Ge3 Si7 in R3m, (0001)-plane biaxial strain: +1.5%, cell clamped out of plane by DFT-HSE06 -> lowest zone-centre optic mode frequency (negative when imaginary) 66.88 cm⁻¹
YCuIn in P63/mmc by SCAN+rVV10 -> atomic volume 21.1 Å³/atom